Calculated properties

* YMgRhPd in F-43m: r²SCAN D(EF) 0.50 per eV per atom